First-principles data

| compound | symmetry | system | method | adsorption energy of whole O2 in RPBE [eV] |
|---|---|---|---|---|
| Pd$_4$Ag$_3$ | Immm | (017)-oriented surface | RPBE | -0.45 |